First-principles data

## BaSr2Mn4Hg2As4 (space group I4/mmm, no. 139)
r2SCAN results
maximum local moment m_max: 3.87 Bohr magnetons
saturation magnetic polarisation Js: 0.00 T
abs((N_↑ − N_↓)/(N_↑ + N_↓)) at EF: 0.00 %
energy gain of the FM state over the most stable alternative spin configuration: -370 meV per magnetic atom

## strontium nickel oxide (Sr9Ni7O21) (space group R-3c, no. 167)
r²SCAN+U results
remark: the magnetic order is undecided
maximum local moment m_max: 1.68 Bohr magnetons
saturation magnetic polarisation Js: 0.00 T
energy gain of the FM state over the most stable alternative spin configuration: 0.0 meV per magnetic atom